Calculated properties

Rb2(O2)(OH) [Fmmm] by r2SCAN shifted to the HSE06 gap → theoretical onset above band gap 0.21 eV, onset of direct absorption at 10 per μm 3.73 eV, direct absorption at 589 nm 0.00 per μm, efficiency of an ideal solar cell 0.5 μm thick by direct absorption 3.4 %
CsTlRuF6 [Imm2] by r2SCAN shifted to the HSE06 gap → theoretical onset above band gap 0.05 eV, onset of direct absorption at 10 per μm 6.46 eV, direct absorption at 589 nm 0.00 per μm, efficiency of an ideal solar cell 0.5 μm thick by direct absorption 2.9 %
NpPu4O10 [I4/m] by r2SCAN shifted to the HSE06 gap → theoretical onset above band gap 0.06 eV, onset of direct absorption at 10 per μm 2.40 eV, direct absorption at 589 nm 0.00 per μm, efficiency of an ideal solar cell 0.5 μm thick by direct absorption 15.6 %
InMoO4 [Cmmm] by r2SCAN+U shifted to the HSE06 gap → theoretical onset above band gap 0.18 eV, onset of direct absorption at 10 per μm 3.65 eV, direct absorption at 589 nm 0.51 per μm, efficiency of an ideal solar cell 0.5 μm thick by direct absorption 16.7 %
NpSe2BrCl [P-1] by r2SCAN+rVV10 shifted to the HSE06 gap → theoretical onset above band gap 0.03 eV, onset of direct absorption at 10 per μm 1.73 eV, direct absorption at 589 nm 5.5 per μm, efficiency of an ideal solar cell 0.5 μm thick by direct absorption 29.2 %
SrPdF5 [C2/c] by r2SCAN shifted to the HSE06 gap → theoretical onset above band gap 0.20 eV, onset of direct absorption at 10 per μm 3.09 eV, direct absorption at 589 nm 0.00 per μm, efficiency of an ideal solar cell 0.5 μm thick by direct absorption 3.5 %
PdPuI6 [C2/m] by r2SCAN+rVV10 shifted to the HSE06 gap → theoretical onset above band gap 0.06 eV, onset of direct absorption at 10 per μm 0.98 eV, direct absorption at 589 nm 21 per μm, efficiency of an ideal solar cell 0.5 μm thick by direct absorption 24.2 %
AgNpH2Cl8 [P-1] by r2SCAN+rVV10 shifted to the HSE06 gap → theoretical onset above band gap 0.00 eV, onset of direct absorption at 10 per μm 1.54 eV, direct absorption at 589 nm 2.2 per μm, efficiency of an ideal solar cell 0.5 μm thick by direct absorption 29.8 %